Compound; Space group; Method; Remark; Result
Ni3Sn4 with 3 of 9 Ni atoms replaced by Ag and 6 of 12 Sn atoms by Pb; -; r2SCAN meta-GGA; it fails the test of stability; "volume change on forming from the elements -6.39 %; heat of formation -0.0293 eV/atom; energy above competing phases 0.12 eV/atom"
Fe2TiSi; Fm-3m; a learned potential, harmonic, at constant volume, on a structure that the potential relaxed and DFT didn't; -; harmonic heat capacity at 298 K by a learned potential 84.8 J/(mol K)